{"compound": "SrBe4SnO7", "space_group": "P63mc", "method": "r2SCAN+rVV10", "cell volume V (52 atoms) [Å³]": 474.2}
{"compound": "HoV4B", "space_group": "P6/mmm", "method": "PBE", "cell volume V [Å³]": 180.1, "number of formula units Z": 2}
{"compound": "TiNb2Mn", "space_group": "Immm", "method": "r2SCAN", "cell volume V [Å³]": 125.8, "number of atoms in the cell": 8}
{"compound": "BaPdAuGaSn", "space_group": "P4/nmm", "method": "r2SCAN", "cell volume V (10 atoms) [Å³]": 235.8}
{"compound": "ZrSi2O6", "space_group": "C222", "method": "r2SCAN", "cell volume V [Å³]": 306.7, "number of formula units Z": 2}
{"compound": "V2Tl", "space_group": "I4/mmm", "method": "PBEsol", "cell volume V (Z = 2) [Å³]": 95.53}
{"compound": "InMo3N5", "space_group": "Cm", "method": "r2SCAN", "cell volume V [Å³]": 1236, "number of atoms in the cell": 108, "volume per atom [Å³]": 11.44}
{"compound": "SnH4", "space_group": "C2/c", "method": "r2SCAN", "cell volume V (Z = 4) [Å³]": 328.8}
{"compound": "TaNbC", "space_group": "P3m1", "method": "PBEsol", "cell volume V [Å³]": 41.09, "number of atoms in the cell": 3}
{"compound": "AlN", "space_group": "F-43m", "method": "rSCAN", "cell volume V (Z = 4) [Å³]": 82.96, "volume per atom [Å³]": 10.37}
{"compound": "C6N4", "space_group": "Pm-3m", "method": "PET-OMat-S+D3(BJ) (machine-learned potential)", "cell volume V (Z = 2) [Å³]": 130.7, "volume per atom [Å³]": 6.536}
{"compound": "W2NbIr", "space_group": "Ama2", "method": "PBEsol", "cell volume V (Z = 4) [Å³]": 252.1}
{"compound": "LaAlO3", "space_group": "I4/mcm", "method": "SevenNet-l3i5 (machine-learned potential)", "cell volume V (Z = 4) [Å³]": 222.7}
{"compound": "antiperovskite Ti3TlN", "method": "PET-OMat-S (machine-learned potential)", "cell volume V (Z = 1) [Å³]": 74.85}
{"compound": "Ra2ZrSnO6", "space_group": "Fm-3m", "method": "PET-MAD-S 1.6 (machine-learned potential)", "cell volume V [Å³]": 611.7, "number of atoms in the cell": 40}
{"compound": "Bi4Ge5OsO18", "space_group": "P1", "method": "r2SCANh", "cell volume V (28 atoms) [Å³]": 413.3}
{"compound": "ordered Sr0.5Ca0.5Pb3", "space_group": "P4/mmm", "method": "r2SCAN", "cell volume V [Å³]": 244.3, "number of atoms in the cell": 8, "volume per atom [Å³]": 30.54}
{"compound": "BaPbMoWO8", "space_group": "I-4", "method": "PBEsol", "cell volume V [Å³]": 374.6, "number of formula units Z": 2}
{"compound": "SnGe3Se3Te", "space_group": "R3m", "method": "PBEsol", "cell volume V (hexagonal axes) [Å³]": 577.1, "number of formula units Z": 3}
{"compound": "RePt2", "space_group": "Cmcm", "method": "HSE06", "cell volume V [Å³]": 176.9, "number of formula units Z": 4}
{"compound": "Mo2RuAg", "space_group": "P4mm", "method": "PBEsol", "cell volume V [Å³]": 61.38, "number of atoms in the cell": 4}
{"compound": "Ta4ZnC2P", "space_group": "P-6m2", "method": "HSE06", "cell volume V (Z = 1) [Å³]": 111.0}
{"compound": "Tl2SnTe5", "space_group": "I4/mcm", "method": "r2SCAN", "cell volume V (32 atoms) [Å³]": 1113}
{"compound": "Ir3Ge4", "space_group": "R-3m", "method": "optPBE-vdW", "cell volume V (hexagonal axes, 21 atoms) [Å³]": 364.6}
{"compound": "Ag2Cu2F5", "space_group": "Cm", "method": "r2SCAN", "cell volume V (36 atoms) [Å³]": 471.6}
{"compound": "Ti2V2C3", "space_group": "R3m", "method": "MACE-MPA-0 (machine-learned potential)", "cell volume V (hexagonal axes) [Å³]": 223.7, "number of formula units Z": 3}
{"compound": "Ag2Ti2O2(AsO4)(PO4)", "space_group": "Pna21", "method": "r2SCAN+rVV10", "cell volume V [Å³]": 840.3, "number of formula units Z": 4, "volume per atom [Å³]": 13.13}
{"compound": "BaSrMgP2", "space_group": "Cmc21", "method": "r2SCAN+rVV10", "cell volume V (Z = 4) [Å³]": 564.2}
{"compound": "ScTiRuIn", "space_group": "P4mm", "method": "r2SCAN", "cell volume V (Z = 1) [Å³]": 72.28, "volume per atom [Å³]": 18.07}
{"compound": "wurtzite InSb", "method": "r2SCAN", "cell volume V (Z = 2) [Å³]": 141.0, "volume per atom [Å³]": 35.26}
{"compound": "Au7Al", "space_group": "I4/mmm", "method": "PBEsol", "cell volume V (Z = 2) [Å³]": 271.1}
{"compound": "zinc-blende HgSe", "method": "r2SCAN", "cell volume V (8 atoms) [Å³]": 237.5}